* luzonite Ga3AlAs4 (P-43m), neutral Al vacancy, Al-rich: r2SCAN unrelaxed formation energy 4.53 eV, change of net moment 1 μB
* monoclinic InSb3P2As2 (Cm): PBEsol mean distance from the Sb site to its 4 nearest neighbours 2.757 Å
* β-silver gallium oxide: r2SCAN mean Bader basin volume (Ag) 19.2 Å³, mean Bader basin volume (Ga) 8.6 Å³, mean Bader basin volume (O) 13.4 Å³
* tetragonal CaPd2P2 (I4/mmm): r2SCAN vibrational free energy (50 K) 33 meV/atom, vibrational free energy (100 K) 29 meV/atom, vibrational free energy (200 K) 10 meV/atom, vibrational free energy (298 K) -19 meV/atom, vibrational free energy (600 K) -152 meV/atom, vibrational free energy (1000 K) -387 meV/atom